* Li2NiFeO4 in I-4m2: r²SCAN density 4.72 g/cm³, cohesive energy 4.68 eV/atom, states at Fermi level 0.07 per eV per atom
* KF5 in Imm2: r2SCAN+rVV10 volume 14.9 Å³ per atom